First-principles data

Li3SmSb2 (space group P-3m1), point defect Va(Sm), in the growth that favours it most
functional: r2SCAN with HSE06 band edges
remark: further charges may be stable
ΔHf (EF = E_VBM + Eg/2): 1.45 eV

Cd3BeTe4 (space group I-42m), point defect Li(Cd), site 2a at 0 0 0, in the growth that favours it most
functional: r2SCAN+rVV10 with HSE06 band edges
ΔHf (EF = E_VBM + Eg/2): -0.11 eV